r²SCAN predicts that HfTi2Fe4As4 [Pm] has a cell volume (11 atoms) of 171.6 Å³.

r²SCAN predicts that WRu2Zn [P4/mmm] has a unit-cell volume (Z = 1) of 56.45 Å³.

PET-OMat-S (machine-learned potential) gives CoIrCuZn [F-43m] a unit-cell volume (16 atoms) of 206.5 Å³.

r2SCAN+rVV10 gives K2Mn2FeS4 [Ibam] a cell volume V of 793.1 Å³ and a number of atoms in the cell of 36.

r²SCAN gives Ca2Ir2Ag [Immm] a cell volume of 213.5 Å³ and a number of formula units Z of 2.

GGA-PBEsol predicts that cubic Bi2Sn2O7 has a unit cell volume of 1198 Å³ and a number of formula units Z of 8.

GGA-PBEsol predicts that TaMoN2 [P-3m1] has a volume of the conventional unit cell of 40.76 Å³ and a number of formula units Z of 1.

GGA-PBE predicts that Ti2TaMoRu4 [P4/mmm] has a cell volume of 120.8 Å³ and a number of formula units Z of 1.

GGA-PBEsol gives Hf3Sn2C2 [P-3m1] a volume of the conventional unit cell of 118.4 Å³, a number of formula units Z of 1 and a volume per atom of 16.91 Å³.

GGA-PBE predicts that Li5AuO4 [C2/m] has a unit cell volume (Z = 2) of 209.6 Å³ and a volume per atom of 10.48 Å³.

GFN1-xTB (tight binding) predicts that rutile TiO2 has a cell volume V of 55.57 Å³, a number of formula units Z of 2 and a volume per atom of 9.262 Å³.

r²SCAN predicts that CoNi [P4/nmm] has a conventional cell volume of 42.48 Å³ and a number of atoms in the cell of 4.